Calculated properties

Mn4NiIr2Ga [I-4m2] by DFT-r2SCAN => magnetic moment per formula unit 0.58 μB
UMo2O6 [#12] by DFT-r2SCAN (remark: another spin order may be lower) => magnetic moment per formula unit 2.00 μB
L12 Fe3Al [Pm-3m] by DFT-HSE06 => magnetic moment per formula unit 8.32 μB
In2IrO6 [P42/mnm] by DFT-r2SCAN => magnetic moment per formula unit 0.00 μB
BaNiCo3O8 [#166] by r2SCAN+U => magnetic moment per formula unit 1.00 μB
La2FeIr2 [#15] by DFT-r2SCAN => magnetic moment per formula unit 0.00 μB
CuC5O2N2H3Br [#26] by r2SCAN+rVV10 => magnetic moment per formula unit 1.00 μB
KVW2O8 [#74] by PBE+U => magnetic moment per formula unit 0.00 μB
Co4Ga3Sn [#166] by DFT-r2SCAN (remark: other calculations of this phase find no net moment) => magnetic moment per formula unit 2.44 μB
Tm5Rh4Ge10 [#127] by DFT-r2SCAN (remark: 4f moments left out) => magnetic moment per formula unit 0.00 μB
RbLiReCl6 [P-31c] by r2SCAN+rVV10 => magnetic moment per formula unit 0.00 μB
AgSc31Se32S16 [#2] by r2SCANh => magnetic moment per formula unit 0.00 μB